First-principles data

Formula & Space group & Functional & Result \\
\hline
BaMg9Al3 & C2/m & r²SCAN & ρλ along the worst axis 27.1 ×10⁻¹⁶ Ω m² \\
La$_2$Pd$_4$GaSn & P-3m1 & r²SCAN & ρλ along the worst axis 31.3 ×10⁻¹⁶ Ω m² \\
NbCrSi & P-62m & r²SCAN & ρλ along the worst axis 35.2 ×10⁻¹⁶ Ω m²; current spin polarisation P -16 % \\
SrHf3As4 & P63/mmc & r²SCAN & ρλ along the worst axis 40.2 ×10⁻¹⁶ Ω m² \\
La$_2$Pd$_3$PtAs$_4$ & P-4m2 & r²SCAN & ρλ along the worst axis 48.4 ×10⁻¹⁶ Ω m² \\
MgZr$_3$N$_4$ & I4/mmm & r²SCAN & ρλ along the worst axis 21.5 ×10⁻¹⁶ Ω m² \\
ScAlGe2 & P4/mmm & r²SCAN & ρλ along the worst axis 9.60 ×10⁻¹⁶ Ω m² \\
Mg$_7$Au$_2$Sn & I4/mmm & r²SCAN & ρλ along the worst axis 18.5 ×10⁻¹⁶ Ω m² \\
Ni3Ir & I4/mmm & r²SCAN & ρλ along the worst axis 9.97 ×10⁻¹⁶ Ω m²; current spin polarisation P 6 % \\
Ti2Ni9Zn & P4/mmm & r²SCAN & ρλ along the worst axis 37.4 ×10⁻¹⁶ Ω m²; current spin polarisation P -2 % \\
Eu(OH)$_2$·H$_2$O & P2$_1$/m & r²SCAN & ρλ along the worst axis 401 ×10⁻¹⁶ Ω m²; current spin polarisation P 9 % \\
La$_2$PdSn & Amm2 & r²SCAN & ρλ along the worst axis 108 ×10⁻¹⁶ Ω m² \\
Sr$_5$MgGa$_2$ & I4/mcm & r²SCAN & ρλ along the worst axis 42.9 ×10⁻¹⁶ Ω m²; current spin polarisation P 9 % \\
YHf$_4$Ir$_5$ & P4/mmm & r²SCAN & ρλ along the worst axis 90.9 ×10⁻¹⁶ Ω m² \\
TiPd$_5$P & P4/mmm & r²SCAN & ρλ along the worst axis 33.6 ×10⁻¹⁶ Ω m² \\
NiRhSn4 & I4/mcm & r²SCAN & ρλ along the worst axis 20.0 ×10⁻¹⁶ Ω m² \\